Simulation summary

We ran r2SCAN + spin-orbit coupling on hole carriers in K2B12H12 in Fm-3, cubic (remark: The holes are so heavy that they may hop rather than move in bands, which the calculation assumes) and found that its Seebeck coefficient S at T = 300 K and doping concentration 1e+18 cm⁻³ is 836 μV K⁻¹, its Seebeck coefficient S at T = 300 K and doping concentration 1e+19 cm⁻³ is 638 μV K⁻¹, its Seebeck coefficient S at T = 300 K and doping concentration 1e+20 cm⁻³ is 440 μV K⁻¹ and its Seebeck coefficient S at T = 300 K and doping concentration 1e+21 cm⁻³ is 246 μV K⁻¹.
When n-type carriers in Li2O2 in C2/m, monoclinic is calculated with HSE06 + spin-orbit coupling, the Seebeck coefficient S at T = 300 K and doping concentration 1e+18 cm⁻³ is -575 μV K⁻¹, the Seebeck coefficient S at T = 300 K and doping concentration 1e+19 cm⁻³ is -378 μV K⁻¹, the Seebeck coefficient S at T = 300 K and doping concentration 1e+20 cm⁻³ is -188 μV K⁻¹ and the Seebeck coefficient S at T = 300 K and doping concentration 1e+21 cm⁻³ is -50 μV K⁻¹.
When holes in K3Na(SO4)2 in P-3m1 is calculated with r2SCAN + spin-orbit coupling (remark: The holes are so heavy that they may hop rather than move in bands, which the calculation assumes), the Seebeck coefficient S at T = 300 K and doping concentration 1e+18 cm⁻³ is 815 μV K⁻¹, the Seebeck coefficient S at T = 300 K and doping concentration 1e+19 cm⁻³ is 617 μV K⁻¹, the Seebeck coefficient S at T = 300 K and doping concentration 1e+20 cm⁻³ is 418 μV K⁻¹ and the Seebeck coefficient S at T = 300 K and doping concentration 1e+21 cm⁻³ is 218 μV K⁻¹.
We ran r2SCAN + spin-orbit coupling on hole carriers in RbY2CuS4 in Cmcm, orthorhombic (remark: The undoped crystal's own electrons and holes change the coefficient by 10 μV/K or more up to 10¹⁸ per cm³ at 900 K, and the second set's often at heavier doping and lower temperature too. Those values hang on the gap, and on giving electrons and holes the same relaxation time. r2SCAN usually makes a gap too narrow) and found that its Seebeck coefficient S at T = 300 K and doping concentration 1e+18 cm⁻³ is 550 μV K⁻¹, its Seebeck coefficient S at T = 300 K and doping concentration 1e+19 cm⁻³ is 354 μV K⁻¹, its Seebeck coefficient S at T = 300 K and doping concentration 1e+20 cm⁻³ is 178 μV K⁻¹ and its Seebeck coefficient S at T = 300 K and doping concentration 1e+21 cm⁻³ is 81 μV K⁻¹.
When electrons in NbCoSi in Pnma is calculated with r2SCAN + spin-orbit coupling (remark: The undoped crystal's own electrons and holes change the coefficient by 10 μV/K or more up to 10²¹ per cm³ at 300 K, up to 10²¹ at 600 K and up to 10²¹ at 900 K, and the second set's often at heavier doping and lower temperature too. Those values, of which some even have their sign reversed, hang on the overlap, and on giving electrons and holes the same relaxation time), the Seebeck coefficient S at T = 300 K and doping concentration 1e+18 cm⁻³ is 9 μV K⁻¹, the Seebeck coefficient S at T = 300 K and doping concentration 1e+19 cm⁻³ is 9 μV K⁻¹, the Seebeck coefficient S at T = 300 K and doping concentration 1e+20 cm⁻³ is 9 μV K⁻¹ and the Seebeck coefficient S at T = 300 K and doping concentration 1e+21 cm⁻³ is -2 μV K⁻¹.
We ran HSE06 + spin-orbit coupling on holes in monoclinic AlNbO4 in C2/m and found that its Seebeck coefficient S at T = 300 K and doping concentration 1e+18 cm⁻³ is 723 μV K⁻¹, its Seebeck coefficient S at T = 300 K and doping concentration 1e+19 cm⁻³ is 525 μV K⁻¹, its Seebeck coefficient S at T = 300 K and doping concentration 1e+20 cm⁻³ is 329 μV K⁻¹ and its Seebeck coefficient S at T = 300 K and doping concentration 1e+21 cm⁻³ is 149 μV K⁻¹.
When n-type carriers in Y4C7 in P21/c, monoclinic is calculated with r2SCAN + spin-orbit coupling (remark: The undoped crystal's own electrons and holes change the coefficient by 10 μV/K or more up to 10¹⁹ per cm³ at 300 K, up to 10¹⁹ at 600 K and up to 10²⁰ at 900 K, and the second set's often at heavier doping and lower temperature too. Those values hang on the gap, and on giving electrons and holes the same relaxation time. r2SCAN usually makes a gap too narrow. HSE06 gives these bands a gap of 0.33 eV), the Seebeck coefficient S at T = 300 K and doping concentration 1e+18 cm⁻³ is -84 μV K⁻¹, the Seebeck coefficient S at T = 300 K and doping concentration 1e+19 cm⁻³ is -158 μV K⁻¹ and the Seebeck coefficient S at T = 300 K and doping concentration 1e+20 cm⁻³ is -59 μV K⁻¹.
We ran r2SCAN + spin-orbit coupling on n-type carriers in CuNb3O8 in P21/c, monoclinic (remark: The undoped crystal's own electrons and holes change the coefficient by 10 μV/K or more up to 10¹⁸ per cm³ at 600 K and up to 10²⁰ at 900 K, and the second set's often at heavier doping and lower temperature too. Those values hang on the gap, and on giving electrons and holes the same relaxation time. r2SCAN usually makes a gap too narrow. HSE06 gives these bands a gap of 1.76 eV; The electrons are so heavy that they may hop rather than move in bands, which the calculation assumes) and found that its Seebeck coefficient S at T = 300 K and doping concentration 1e+18 cm⁻³ is -698 μV K⁻¹, its Seebeck coefficient S at T = 300 K and doping concentration 1e+19 cm⁻³ is -500 μV K⁻¹, its Seebeck coefficient S at T = 300 K and doping concentration 1e+20 cm⁻³ is -304 μV K⁻¹ and its Seebeck coefficient S at T = 300 K and doping concentration 1e+21 cm⁻³ is -131 μV K⁻¹.
When n-type carriers in BaSr3Ge2 in Pmc21, orthorhombic is calculated with HSE06 + spin-orbit coupling, the Seebeck coefficient S at T = 300 K and doping concentration 1e+18 cm⁻³ is -311 μV K⁻¹, the Seebeck coefficient S at T = 300 K and doping concentration 1e+19 cm⁻³ is -138 μV K⁻¹ and the Seebeck coefficient S at T = 300 K and doping concentration 1e+20 cm⁻³ is -42 μV K⁻¹.
We ran HSE06 + spin-orbit coupling on hole carriers in MgS in R3m, rhombohedral and found that its Seebeck coefficient S at T = 300 K and doping concentration 1e+18 cm⁻³ is 613 μV K⁻¹, its Seebeck coefficient S at T = 300 K and doping concentration 1e+19 cm⁻³ is 417 μV K⁻¹, its Seebeck coefficient S at T = 300 K and doping concentration 1e+20 cm⁻³ is 235 μV K⁻¹ and its Seebeck coefficient S at T = 300 K and doping concentration 1e+21 cm⁻³ is 104 μV K⁻¹.
We ran r2SCAN + spin-orbit coupling on hole carriers in CsNdO2 in P63/mmc, hexagonal and found that its Seebeck coefficient S at T = 300 K and doping concentration 1e+18 cm⁻³ is 725 μV K⁻¹, its Seebeck coefficient S at T = 300 K and doping concentration 1e+19 cm⁻³ is 528 μV K⁻¹, its Seebeck coefficient S at T = 300 K and doping concentration 1e+20 cm⁻³ is 335 μV K⁻¹ and its Seebeck coefficient S at T = 300 K and doping concentration 1e+21 cm⁻³ is 169 μV K⁻¹.
We ran HSE06 + spin-orbit coupling on hole carriers in orthorhombic SnWO4 and found that its Seebeck coefficient S at T = 300 K and doping concentration 1e+18 cm⁻³ is 706 μV K⁻¹, its Seebeck coefficient S at T = 300 K and doping concentration 1e+19 cm⁻³ is 508 μV K⁻¹, its Seebeck coefficient S at T = 300 K and doping concentration 1e+20 cm⁻³ is 310 μV K⁻¹ and its Seebeck coefficient S at T = 300 K and doping concentration 1e+21 cm⁻³ is 122 μV K⁻¹.